{"compound": "ordered W0.1Mo0.9 (101)", "space_group": "P4/mmm", "system": "9.2 Å thick layer", "method": "r2SCAN+SOC", "remark": "doubtful", "average DOS within approximately ±0.2 eV of the Fermi level [states/eV per atom]": 0.767}